According to r²SCAN, RuCrTa2N2 [P4mm] has a DOS within ~0.4 eV of EF of 0.677 states/eV per atom, a highest Gamma-point phonon wavenumber of the calculated cell of 613.8 cm^-1 and an energy relative to the composition-weighted average of TaCrN and TaRuN in their P4/nmm forms of 17.85 meV atom⁻¹.
According to PBEsol, W2Ti2N3 [I4/mmm] has a DOS within ~0.4 eV of EF of 0.359 states/eV per atom.